First-principles data

Task: estimate the r2SCAN result for GeNi₇P₂ (I4/mmm, no. 139).
Answer: imaginary dielectric function ε2 (interband only) at 0.5 eV 55, imaginary dielectric function ε2 (interband only) at 0.75 eV 48, imaginary dielectric function ε2 (interband only) at 1 eV 41, imaginary dielectric function ε2 (interband only) at 1.25 eV 36, imaginary dielectric function ε2 (interband only) at 1.5 eV 28 and imaginary dielectric function ε2 (interband only) at 2 eV 17

Task: estimate the r2SCAN result for CuAg8 (Immm).
Answer: Cu 3d electron count per atom (filled states) 9.8, centre of gravity of the occupied Cu 3d states with respect to the Fermi energy -2.36 eV, Ag 4d electron count per atom (filled states) 9.9 and centre of gravity of the occupied Ag 4d states with respect to the Fermi energy -4.82 eV

Q: What does G₀W₀@PBEsol give for TeTh₂Zn₂ (R3̄m, no. 166) (start: PBEsol)?
A: The G0W0/PBEsol hot-electron lifetime at 2 eV is 6.7 fs, the electron IMFP at 2 eV from PBEsol-based G0W0 is 0.5 nm, the PBEsol+G0W0 quasiparticle lifetime of holes 2 eV below the Fermi level is 2.2 fs, the PBEsol+G₀W₀ inelastic mean free path (IMFP) of 2 eV holes is 1.07 nm and the electron IMFP at 5 eV from PBEsol-based G0W0 is 0.3 nm.

Q: What does optB88-vdW give for BaCuSn₃ (I4mm, no. 107) (+1% equibiaxial strain in (100), other strain components zero)?
A: The D(E) averaged from about 0.2 eV below to about 0.2 eV above EF is 0.310 states/eV per atom, the strain energy per atom is 1.768 meV/atom and the half-trace of the in-plane stress tensor (compression negative) is 0.979 GPa.

Q: What does HISS give for CuGa₃Sc₂ (P3m1, no. 156)?
A: The V/N is 17.2 Å^3/atom.

Q: What does r2SCAN give for CoInSn₃ (C2/m, no. 12)?
A: The Co 3d PDOS at EF (states/eV/Co atom) is 0.60, the In 5s PDOS at EF (states/eV/In atom) is 0.064, the In 5p PDOS at EF (states/eV/In atom) is 0.23, the Sn 5s PDOS at EF (states/eV/Sn atom) is 0.051 and the Sn 5p PDOS at EF (states/eV/Sn atom) is 0.30.

Q: What does r2SCAN give for CeF₆Rb₂ (Immm, no. 71)?
A: The E_hull is 12 meV/atom, the cohesive energy Ec is 4.82 eV atom⁻¹ and the volumetric mass density is 4.20 g/cc.

Task: estimate the r2SCAN result for AcAlIO₆ (P312, no. 149).
Answer: reflectance at a wavelength of 450 nm 16 %, reflectance at a wavelength of 550 nm 14 %, reflectance at a wavelength of 633 nm 13 % and reflectance at a wavelength of 650 nm 13 %

Q: What does r2SCAN give for Am₂O₆ScTa (P2₁/c, no. 14)?
A: The Sc 3d electron count per atom (filled states) is 1.2, the band center ε_3d − E_VBM of occupied Sc states is -5.98 eV, the Am 6d electron count per atom (filled states) is 0.9, the band center ε_6d − E_VBM of occupied Am states is -6.01 eV, the Am 5f electron count per atom (filled states) is 6.8 and the band center ε_5f − E_VBM of occupied Am states is -0.26 eV.

Q: What does r2SCAN+rVV10 give for C₁₄H₁₀N₂O₅Zn (P2/c, no. 13)?
A: The NN H–O separation is 0.99 Å, the NN H–C separation is 1.08 Å, the first-neighbor distance r(N–N) is 1.26 Å, the NN C–O separation is 1.27 Å, the first-neighbor distance r(C–C) is 1.39 Å and the NN Zn–O separation is 1.95 Å.

Q: What does r2SCAN+rVV10 give for BiCa₂NSr (P4/mmm, no. 123) (temp. 600 K)?
A: The lattice thermal conductivity (kL) is 2.1 W/mK, the lattice contribution to thermal conductivity in the isotopically pure limit is 2.1 W/mK, the κ_lat (grain size 100 nm) is 1.8 W/mK, the lattice thermal diffusivity (D_lat) is 1.3 mm²/s, the volumetric specific heat at constant volume is 1.64 MJ/(m³ K) and the heat-capacity-weighted anharmonic linewidth-to-frequency ratio in percent is 5.2.

Q: What does r2SCAN give for TiNiH3 (Cmcm)?
A: The formation energy from the elements is -0.35 eV atom⁻¹.